- orthorhombic copper mercury aluminum telluride (CuHg2AlTe4) (Pmn2_1): r2SCAN, from the elastic constants longitudinal elastic wave velocity of the polycrystalline aggregate 3.27 km/s, v_t (polycrystal) 1.67 km/s, Debye temperature θ_D calculated from elastic constants 176 K
- trigonal InAl3P2Sb2 (P3m1): r2SCAN cell length a 4.183 Å, c lattice constant 13.80 Å
- triclinic zirconium cobalt ruthenium silicide (Zr4Co3RuSi4) (P-1): HSE06 calculated band gap 0.0 eV
- monoclinic C16H18O4 (P2_1/c): r2SCAN+rVV10 distance to the convex hull 195 meV/atom, cohesive energy (E_coh) 4.88 eV atom⁻¹, ρ 1.39 g/cm3
- monoclinic Y-Ni compound YNi4 (C2/m): r2SCAN ħω_p 3.20 eV, rms Fermi velocity ⟨v_F²⟩^(1/2) 2.62 ×10⁵ m/s, bulk resistivity × electron mean free path 14.5 ×10⁻¹⁶ Ω m², ω_p,min 2.82 eV, plasma frequency along the direction where it is highest 3.43 eV, resistivity × MFP along the best axis 12.6 ×10⁻¹⁶ Ω m²
- rhombohedral cesium iridium sulfide (CsIrS2) (R-3m): r2SCAN n-type DOS effective mass 1.6 m_0, electron effective density of states (Nc) at 300 K 4.9e+19 cm⁻³, energy difference between the first and second conduction bands 0.88 eV, effective mass of holes 0.99 m_0, hole density-of-states effective mass 4.3 m_0, effective density of states for holes at T = 300 K 2.3e+20 cm⁻³
- TiFeCoAl (F-43m), at 600 K: r2SCAN median heat-carrier MFP 26 nm, median speed of heat-carrying phonons 3.6 km/s, median relaxation time of heat-carrying phonons 9.1 ps
- cubic Nb-Mo compound NbMo (Pm-3m), uniaxial [110] strain of -3%: r2SCAN (remark: without LO-TO splitting) highest phonon wavenumber at q = 0 (without LO–TO splitting) 262 cm⁻¹
- TiPt2Cu2 (C2/m): r2SCAN elastic stiffness constant C46 -0.1 GPa
- triclinic ZnGa3ON3 (P1), point defect H_i, defect formation energy minimized over growth conditions: r2SCAN with HSE06 band edges defect formation enthalpy with the Fermi energy at midgap 0.96 eV
- monoclinic sodium manganese protactinium selenide (Na2MnPa2Se6) (C2/m): r2SCAN+rVV10 electron effective mass m* 4.60 m_0
- amorphous Si33H26N23C18 at 2.713 g/cm³: r2SCAN+rVV10 (remark: a learned potential made the glass) E 211 GPa, mean bond length ⟨d⟩ 1.808 Å, formation energy -0.375 eV atom⁻¹, pressure 5.1 GPa
- monoclinic Mg-Cu-Ga compound Mg4CuGa (C2/c): r2SCAN average QTAIM charge of Mg 1.39 e, average QTAIM charge of Cu -2.61 e, average QTAIM charge of Ga -2.95 e
- hexagonal Sc-Zr-Ru-Bi compound Sc3Zr3RuBi2 (P-62m): r2SCAN ε_2^inter(0.5 eV) 67, ε_2^inter(0.75 eV) 51, ε_2^inter(1 eV) 33, ε_2^inter(1.25 eV) 22, ε_2^inter(1.5 eV) 23, ε_2^inter(2 eV) 18
- hexagonal potassium tin antimonide (KSnSb) (P6_3mc): r2SCAN ρ 4.21 g/cm3, decomposition energy (negative if stable) -43 meV/atom
- VFeRu3 (P-1): r2SCAN maximum sphere-projected spin moment 2.74 μB